Formula; Symmetry; System; Functional; Electronic heat capacity coefficient γ [mJ/(mol K²)]
(101̄0)-oriented FeCoSi surface; P6̄2m, No. 189; film thickness 5.1 Å; PBEsol+DMFT; 28.224
CoNi3Ag4; R3m; -; PBEsol+DMFT; 140.24
Ni₇Au₂; P3̄1m, No. 162; -; PBEsol+DMFT; 198.18
Co₃Pt₃Cu; Cm, No. 8; -; PBEsol+DMFT; 162.19